Computed values

We ran r²SCAN on HfCr6Ge6 (space group Amm2) and found that its shear modulus is 88.5 GPa, its Young's modulus is 200 GPa, its Poisson ratio is 0.13, its density is 7.92 g/cm³, its hydrostatic bulk modulus is 87.9 GPa and its universal anisotropy index is 0.13. When Sr2ScZrAs4 (space group P2/m) is calculated with r²SCAN+rVV10, the electrons per atom (filled shells, Sc 3d) is 1.7, the electrons per atom (filled shells, Zr 4d) is 2.7, the electrons per atom (filled shells, As 4s) is 1.7, the band centre from the Fermi level (filled shells, As 4s) is -9.77 eV, the electrons per atom (filled shells, As 4p) is 4.3 and the band centre from the Fermi level (filled shells, As 4p) is -1.67 eV. We ran r²SCAN+rVV10 on K3MoS3 (space group C2/m) and found that its volume is 28 Å³/atom. We ran r²SCAN+U on BaNi(PO4)2 (space group C2/m) and found that its elastic constant (C44) is 45.6 GPa, its elastic constant (C55) is 44.6 GPa, its elastic constant (C66) is 54.8 GPa, its elastic constant (C15) is -20.0 GPa, its elastic constant (C25) is -11.5 GPa and its elastic constant (C35) is -17.8 GPa. When Nb3WS8 (space group C2/m) is calculated with rVV10, the density of states within about 0.4 eV of the Fermi level is 0.539 states/eV per atom. We ran r²SCAN on K2Y4Cu4Se9 (space group C2/m) and found that its vibrational free energy (50 K) is 23 meV/atom, its vibrational free energy (100 K) is 18 meV/atom, its vibrational free energy (200 K) is -6 meV/atom, its vibrational free energy (298 K) is -41 meV/atom, its vibrational free energy (600 K) is -193 meV/atom and its vibrational free energy (1000 K) is -454 meV/atom. When ordered ScHf0.5Zr0.5P2 (space group P2/m) is calculated with r²SCAN, the colour CIELAB (L*) is 65, the colour CIELAB (a*) is -1, the colour CIELAB (b*) is -7 and the colour CIELAB (C*) is 7. When B2 CoSi (+1.6% strain applied along the [001] axis) is calculated with r²SCAN, the density is 6.824 g/cm³, the mean distance to the nearest neighbour is 2.396 Å, the shortest distance from Co to its first shell of neighbours is 2.396 Å, the longest distance from Co to its first shell of neighbours is 2.396 Å and the mean transverse strain is -0.559 %. When unstrained CoSi (B20, P213) is measured, the density is 6.5 g/cm³.